Calculated properties

compound	space group	system	theory	remark	defect formation energy E^f for a mid-gap Fermi level [eV]
BaCu$_{2}$S$_{4}$Sn	No. 152	H$_{\mathrm{i}}$, at the chemical potential limit most favorable to the defect	r2SCAN with HSE06 band edges	-	1.59
CdPSbSn	No. 9	H$_{\mathrm{i}}$, at the chemical potential limit most favorable to the defect	r2SCAN+rVV10 with HSE06 band edges	-	1.23
anatase O$_{2}$Ti	No. 141	V$_{\mathrm{O}}$, at the chemical potential limit most favorable to the defect	r2SCAN with HSE06 band edges	further charges may be stable	-2.17
4H-CSi	No. 186	Mo$_{\mathrm{i}}$, at the chemical potential limit most favorable to the defect	r2SCAN with HSE06 band edges	-	8.71
AgAlSe$_{4}$Zn$_{2}$	No. 121	Al$_{\mathrm{Zn}}$, at the chemical potential limit most favorable to the defect	r2SCAN with HSE06 band edges	-	0.26
α-Mg$_{2}$O$_{7}$V$_{2}$	-	F$_{\mathrm{O}}$, 4e site, x = 0.32, y = 0.63, z = 0.65, in the growth limit that most favours the defect	r2SCAN with HSE06 band edges	further charges may be stable	0.40
ZnTa2O6	Pbcn	Ta vacancy, site 4c at 0 0.78 0.25, in the growth that favours it most	r2SCAN with HSE06 band edges	-	4.19
stannite Cu2HgGeS4	I-42m	Al on Ge's site, in the growth that favours it most	r2SCAN with HSE06 band edges	-	0.45